Simulation summary

crystal  symmetry  theory  result
rhombohedral ScAlO3  R3  MACE-MPA-0 (machine-learned potential)  conventional cell volume (hexagonal axes, Z = 12) 615.7 Å³; volume per atom 10.26 Å³
tetragonal HfO2  P4_2/nmc  MACE-MPA-0 (machine-learned potential)  conventional cell volume 67.51 Å³; number of formula units Z 2
rhombohedral Co2PtNi2  R3m  GGA-PBEsol  conventional cell volume (hexagonal axes) 174.5 Å³; number of atoms in the cell 15
hexagonal BaZnCO3F2  P6_3/m  r²SCAN  conventional cell volume (16 atoms) 200.1 Å³
trigonal MgCu2Zn3Si2  P3m1  r²SCAN  conventional cell volume (8 atoms) 121.3 Å³
hexagonal SnGe  P6_3mc  PET-OMAD-S (machine-learned potential)  conventional cell volume 114.0 Å³; number of formula units Z 2
orthorhombic MgZnLa2Ge2  Immm  r2SCAN+SOC  conventional cell volume 290.7 Å³; number of atoms in the cell 12
tetragonal TiGa  P4/mmm  PET-OMAD-S (machine-learned potential)  conventional cell volume (6 atoms) 98.65 Å³; volume per atom 16.44 Å³